Simulation summary

| formula | symmetry | theory | remark | result |
|---|---|---|---|---|
| orthorhombic NbV2O6 | Amm2 | r2SCAN+U | - | cell volume 385.2 Å³; number of atoms in the cell 36 |
| CaPd3 | P63/mmc | r²SCAN | - | cell volume 138.4 Å³; number of atoms in the cell 8 |
| orthorhombic Y2RuSi | Amm2 | HISS | - | cell volume 173.5 Å³; number of atoms in the cell 8 |
| rhombohedral Li2Ca2MgSn2Te6 | R-3m | r²SCAN | - | cell volume (hexagonal axes, 39 atoms) 1148 Å³ |
| orthorhombic Gd2SnSe4 | Fdd2 | r²SCAN | - | cell volume (Z = 8) 1635 Å³; volume per atom 29.20 Å³ |
| monoclinic VReSi4 | C2/m | PET-OMat-S (machine-learned potential) | - | cell volume 155.0 Å³; number of formula units Z 2 |
| Ta6PtAl | Pm-3 | r²SCAN | - | cell volume 137.8 Å³; number of formula units Z 1 |
| tetragonal LaAgMg3In2 | P-4m2 | WC | - | cell volume (Z = 1) 172.7 Å³ |
| rhombohedral BeMg3S3Se | R3m | r²SCAN | - | cell volume (hexagonal axes, Z = 3) 514.2 Å³ |
| tetragonal BaVMnP2 | I-4m2 | GGA-PBEsol | doubtful | cell volume 186.2 Å³; number of atoms in the cell 10 |
| orthorhombic MnFePtNi | Pmmm | MACE-MPA-0 (machine-learned potential) | - | cell volume (4 atoms) 52.45 Å³ |
| orthorhombic Fe3RhPd2 | Cmmm | GGA-PBEsol | - | cell volume (12 atoms) 157.7 Å³ |
| orthorhombic K2MgAu4S4 | Ibam | r²SCAN | - | cell volume 1082 Å³; number of formula units Z 4 |
| La2Pd2Si3Ge | Amm2 | HSE06 | - | cell volume 316.9 Å³; number of formula units Z 2 |
| orthorhombic Ta2V2GeSi7 | Imm2 | AM05 | - | cell volume (24 atoms) 328.2 Å³ |
| monoclinic BaHfP2 | C2/m | TM | - | cell volume 190.8 Å³; number of formula units Z 2 |